Formula; Space group; Method; Result
Pt2SSe3; C2/m; GFN1-xTB (tight binding); "volume of the conventional unit cell 449.0 Å³; number of formula units Z 4"
Cd3SSe5Zn3; P3m1; vdW-DF-cx; volume of the conventional unit cell (12 atoms) 307.5 Å³
NiOsSb4; P2/m; DFT-r2SCAN; "volume of the conventional unit cell 129.9 Å³; number of atoms in the cell 6; volume per atom 21.65 Å³"
Ge5Te6; R-3m; DFT-PBEsol; "volume of the conventional unit cell (hexagonal axes) 865.3 Å³; number of formula units Z 3"
RhS3Sc; R-3; DFT-r2SCAN; volume of the conventional unit cell (hexagonal axes, 30 atoms) 591.0 Å³
ordered Ge0.75Si0.25O2; P2/m; SevenNet-l3i5 (machine-learned potential); volume of the conventional unit cell (12 atoms) 111.1 Å³
AlBV; Cmcm; DFT-r2SCAN; "volume of the conventional unit cell 129.8 Å³; number of formula units Z 4"
BiSn2Te2; R3m; DFT-r2SCAN; "volume of the conventional unit cell (hexagonal axes, Z = 3) 477.6 Å³; volume per atom 31.84 Å³"
LiScSe2; I41/amd; r2SCAN+rVV10; volume of the conventional unit cell (Z = 4) 322.9 Å³
Au2InMg3; P-3m1; DFT-r2SCAN; "volume of the conventional unit cell 113.5 Å³; number of atoms in the cell 6; volume per atom 18.91 Å³"
InLiS2; Pna21; DFT-r2SCAN; "volume of the conventional unit cell 366.4 Å³; number of atoms in the cell 16; volume per atom 22.90 Å³"
CaLa2CrO6; R-3; DFT-PBEsol; "volume of the conventional unit cell (hexagonal axes) 387.7 Å³; number of atoms in the cell 30"
N10Si3Y6; R-3c; DFT-r2SCAN; "volume of the conventional unit cell (hexagonal axes) 1725 Å³; number of atoms in the cell 114; volume per atom 15.13 Å³"
Pd3Pt5; R-3m; optB88-vdW; volume of the conventional unit cell (hexagonal axes, Z = 3) 373.3 Å³
Se6SiZr2; P-3m1; r2SCAN+rVV10; volume of the conventional unit cell (9 atoms) 221.9 Å³
Ba2Au5Sb3; P-4m2; DFT-r2SCAN; "volume of the conventional unit cell 273.8 Å³; number of atoms in the cell 10"
Au7CuO24Se8; P-1; optB86b-vdW; "volume of the conventional unit cell 623.6 Å³; number of atoms in the cell 40"
Ag4Ca3In2; C2/m; SevenNet-l3i5 (machine-learned potential); volume of the conventional unit cell (Z = 2) 447.9 Å³
La4PdSeO2; P2/m; DFT-PBEsol; volume of the conventional unit cell (Z = 1) 171.2 Å³
AlNNb; P4/nmm; MACE-MPA-0 (machine-learned potential); "volume of the conventional unit cell (Z = 2) 73.68 Å³; volume per atom 12.28 Å³"
SnScInSe4; F222; PET-OMAD-S (machine-learned potential); volume of the conventional unit cell (Z = 4) 701.3 Å³
Co2FeGa; Fm-3m; MACE-MPA-0 (machine-learned potential); "volume of the conventional unit cell 188.8 Å³; number of atoms in the cell 16"
CdCu4S6Sn; P2/m; PET-OMat-S (machine-learned potential); volume of the conventional unit cell (12 atoms) 209.4 Å³
As2LaLi3; P-3m1; r2SCANh; "volume of the conventional unit cell 115.6 Å³; number of formula units Z 1"
Fe5Si3Y; P4/mmm; DFT-r2SCAN; "volume of the conventional unit cell 123.2 Å³; number of formula units Z 1"
C4Si2TaW; P3m1; SG4; volume of the conventional unit cell (8 atoms) 93.59 Å³
Au9LiPd2; P-3m1; DFT-PBEsol; "volume of the conventional unit cell (Z = 1) 194.6 Å³; volume per atom 16.22 Å³"
Y2PdGe; P21/m; DFT-r2SCAN; "volume of the conventional unit cell (Z = 2) 184.0 Å³; volume per atom 23.00 Å³"
Al2N3Ti; Pmmn; MACE-MPA-0 (machine-learned potential); volume of the conventional unit cell (Z = 2) 106.5 Å³
CSe; Pnma; HSE06+D3; "volume of the conventional unit cell 263.4 Å³; number of formula units Z 4"
Sc2RuNi; Fm-3m; PET-OMat-S (machine-learned potential); volume of the conventional unit cell (Z = 4) 259.4 Å³
RhRuSi2Sr; I-4m2; DFT-r2SCAN; volume of the conventional unit cell (Z = 2) 181.4 Å³